Computed values

| crystal | space group | method | result |
|---|---|---|---|
| MgZnAgF5 | Cmc21, orthorhombic | LDA | volume of the unit cell 387.2 Å³; number of atoms in the cell 32 |
| Ga2SbSe | C2/m | HSE06 | unit cell volume (8 atoms) 176.4 Å³ |